{"compound": "orthorhombic SrLaPt10", "space_group": "Pmmm, orthorhombic", "method": "r²SCAN", "remark": "metallic, and in good metals electrons carry most of the heat", "K/μ": 2.43, "longitudinal sound velocity [km s⁻¹]": 4.21, "shear wave velocity [km s⁻¹]": 2.17, "average sound velocity [km s⁻¹]": 2.43, "T_Debye [K]": 273, "κph,min [W m⁻¹ K⁻¹]": 0.68}
{"compound": "Cu2MgSiS4", "space_group": "Pmn21", "method": "r2SCAN+rVV10", "formation energy per atom [eV/atom]": -0.9}
{"compound": "Co3(BO3)(PO4)", "space_group": "Cm", "method": "r2SCAN+U", "K/μ": 2.35, "longitudinal sound velocity [km s⁻¹]": 6.40, "shear wave velocity [km s⁻¹]": 3.34, "average sound velocity [km s⁻¹]": 3.73, "T_Debye [K]": 499, "κph,min [W m⁻¹ K⁻¹]": 1.5}
{"compound": "monoclinic K2Rh2NpS6", "space_group": "C2/m, monoclinic", "method": "r²SCAN", "atomization energy per atom [eV/atom]": 4.39, "volumetric mass density [g cm⁻³]": 4.68, "formation energy with SOC [eV/atom]": -1.240}
{"compound": "ErNiSn", "space_group": "Pnma", "system": "(101) surface, ending in Er over ErNiSn", "method": "r²SCAN", "work function Φ [eV]": 3.3}
{"compound": "tetragonal Zn2GeTe4", "space_group": "I-42m, tetragonal", "method": "r2SCAN+rVV10", "phonon thermal conductivity κph in the direction where it is highest, from the Boltzmann equation with r2SCAN at room temperature [W m⁻¹ K⁻¹]": 5.58}
{"compound": "Sc5Sb4Se", "space_group": "I4/m", "system": "+1.5% uniaxial strain along [100]", "method": "HSE06", "calculated electronic band gap [eV]": 0.0}
{"compound": "tetragonal EuWO4", "space_group": "I4_1/a, tetragonal", "method": "HSE06", "calculated direct band gap [eV]": 2.20}
{"compound": "Mg3YLu2Pd2Au", "space_group": "Amm2", "method": "LDA", "electronic density of states near the Fermi level (within about 0.2 eV) [states/eV per atom]": 0.770}
{"compound": "orthorhombic BaSrGe3", "space_group": "Cmcm, orthorhombic", "system": "(001) face, 6.3-Å-thick slab", "method": "HSE06", "calculated electronic band gap [eV]": 0.0}
{"compound": "orthorhombic Ti2AuAg", "space_group": "Pmm2, orthorhombic", "method": "r²SCAN", "volumetric mass density [g cm⁻³]": 9.779, "avg. NN distance rNN [Å]": 2.849, "cell length a [Å]": 2.960, "lattice constant b [Å]": 4.626, "cell length c [Å]": 4.968, "smallest separation between any gold atom and another atom [Å]": 2.848}
{"compound": "rock-salt TaC", "space_group": "Fm-3m", "system": "+3% uniaxial strain along [111]", "method": "PBEsol", "electronic density of states near the Fermi level (within about 0.2 eV) [states/eV per atom]": 0.315, "avg. Fermi velocity vF [10⁵ m/s]": 9.401, "uniaxial normal stress (compression negative) [GPa]": 13.28}
{"compound": "rhombohedral IrPt3", "space_group": "R-3m, rhombohedral", "method": "r²SCAN", "total DOS at the Fermi energy calculated with SOC [per eV per atom]": 1.46, "cohesive energy per atom with spin-orbit coupling (SOC) [eV/atom]": 5.42}
{"compound": "orthorhombic V11Mo", "space_group": "Immm, orthorhombic", "system": "(001) face, 19.0-Å-thick slab", "method": "vdW-DF3-opt2", "calculated electronic band gap [eV]": 0.0}
{"compound": "orthorhombic CdSiN2", "space_group": "Pna2_1, orthorhombic", "system": "(100) face, top layer N, then CdSi", "method": "r²SCAN", "outward relaxation of surface N atoms relative to the slab center [Å]": -0.02}
{"compound": "monoclinic Sm2SiO4Te", "method": "r²SCAN", "average atomic basin volume of samarium from Bader analysis [Å³]": 16.6, "average atomic basin volume of silicon from Bader analysis [Å³]": 2.7, "average atomic basin volume of oxygen from Bader analysis [Å³]": 13.9, "average atomic basin volume of tellurium from Bader analysis [Å³]": 42.4}